DFT results

| crystal | space group | method | remark | result |
|---|---|---|---|---|
| Sb2ScFeO6 | R3m, #160 | SevenNet-0 (machine-learned potential) | not the ground state | cell volume (hexagonal axes) 435.9 Å³; number of atoms in the cell 30; volume per atom 14.53 Å³ |
| Pt5Ag4 | I4/mmm, #139 | EAM (force field) | - | cell volume 275.0 Å³; number of atoms in the cell 18 |